{"compound": "CoPt3", "space_group": "Pm-3m", "experiment": "ordered moment = 1.64 μB (L1_2 ordered, for Co, bulk, chemically ordered, polarized neutron scattering), saturation magnetisation = 0.377 T", "method": "r2SCAN+rVV10", "maximum on-site magnetic moment [μB]": 2.28, "μ_0M [T]": 0.62, "absolute DOS spin polarization at E_F [%]": 9, "energy of the lowest non-ferromagnetic order relative to the ferromagnetic state [meV per magnetic atom]": 45}
{"compound": "orthorhombic LaAu3O6", "space_group": "Pmmn", "method": "DFT (r2SCAN)", "net magnetic moment μ [μ_B/atom]": 0.00}